First-principles data

tetragonal MoNTi in I4̄m2 was studied in DFT-PBE, where its unit cell volume (12 atoms) equals 144.8 Å³ and its volume per atom equals 12.06 Å³. Within DFT-PBEsol, tetragonal InPb₄Te₅ in I4/mmm is found to have a cell volume of 653.9 Å³ and a number of formula units Z of 2.